First-principles data

| Crystal | Symmetry | Method | Remark | Net magnetic moment [μB/formula unit] |
|---|---|---|---|---|
| monoclinic BaCaCrF7 | P21/c | r2SCAN+U | the magnetic order is undecided | 3.0 |
| hexagonal YbZnIn | P63/mmc | DFT (r2SCAN) | - | 0.00 |